Calculated properties

r2SCAN with HSE06 band edges predicts that a Ga vacancy defect (v_Ga) in CuAu-ordered Ga0.5Al0.5N has a (2−/3−) charge transition level above the VBM of 3.18 eV and a (2−/3−) charge transition level below the CBM of 0.99 eV.